Calculated properties

With PBEsol, for the best-conducting or the mean polarisation, we obtain for LuMgPd2 (space group #225) (wavelength: 633, thickness: 10) a lowest plasmon excitation energy (polarization-averaged or polarized along the best-conducting direction) of 11.43 eV.